## SrCu2O2(100) surface (I4_1/amd)
r2SCAN results
surface energy per unit area: 0.7 J m⁻²

## YC (C2/m)
r²SCAN+rVV10 results
density of states at the Fermi energy: 0.48 per eV per atom